r²SCAN gives the (2 0 1) face of Ti2NbC [C2/m] (remark: perhaps lowered by a distortion) a surface energy of 2.0 J/m2.

r²SCAN gives Mn3Fe [Immm] a field gradient Vzz (Fe) of -1.99 ×10²¹ V/m² and a field gradient's asymmetry (Fe) of 0.38.

r²SCAN predicts that HfIrPdAl [F-43m] has a colour CIELAB (L*) of 69, a colour CIELAB (a*) of 8, a colour CIELAB (b*) of 7 and a colour CIELAB (C*) of 10.

r²SCAN predicts that Lu2MoO6 [I-42m] has a nearest neighbours (Mo–O) of 1.77 Å and a nearest neighbours (Lu–O) of 2.23 Å.

r²SCAN with HSE06 band edges predicts that O on F's site in PdF4 [Fdd2] (site 16b at 0.11 0.09 0.26, in equilibrium with the phases into which the crystal would decompose) has a formation energy with Fermi level in mid gap of 2.29 eV.

r²SCAN+U predicts that LiHf2VF11 [C2/m] has a largest spin moment within a sphere of 2.26 μB.

HSE06+BSE predicts that CH4 [I-43m] (at 1.5 GPa) has a binding energy of the lowest direct exciton of 1.660 eV, an energy of the lowest bright exciton of 8.135 eV and a refractive index at 589 nm with excitons of 1.600.

r²SCAN predicts that BaMg2ZnIn [I4mm] has a reflectance (450 nm) of 56 %, a reflectance (550 nm) of 61 %, a reflectance (633 nm) of 62 % and a reflectance (650 nm) of 62 %.

HSE06 + spin-orbit coupling gives electrons in C2H2BrN3Zn [P21/c] a Seebeck coefficient at 300 K (doping 1e+18 per cm³) of -673 μV/K, a Seebeck coefficient at 300 K (doping 1e+19 per cm³) of -475 μV/K, a Seebeck coefficient at 300 K (doping 1e+20 per cm³) of -280 μV/K and a Seebeck coefficient at 300 K (doping 1e+21 per cm³) of -103 μV/K.

r²SCAN gives Mo2RhIr5 [Amm2] a shear modulus of 193 GPa, a Young's modulus of 491 GPa, a Poisson ratio of 0.27, a density of 18.2 g/cm³, a hydrostatic bulk modulus of 354 GPa and a universal anisotropy index of 0.09.

r²SCAN predicts that Sr3CaIrO6 [R-3c] has a shear modulus of 58.4 GPa, a Young's modulus of 150 GPa, a Poisson ratio of 0.28, a density of 6.25 g/cm³, a hydrostatic bulk modulus of 113 GPa and a universal anisotropy index of 0.28.

PBEsol + spin-orbit coupling predicts that HfZrC2 [R-3m] has an electron phonon coupling lambda of 0.16, a three lowest branches share of lambda of 22 %, a superconducting temperature of 0.00 K, a superconducting temperature anisotropic of 0.00 K, a Sommerfeld coefficient with phonon enhancement of 1.3 mJ/(K² mol of formula units) and a states of both spins at Fermi level of 0.12 per eV per atom.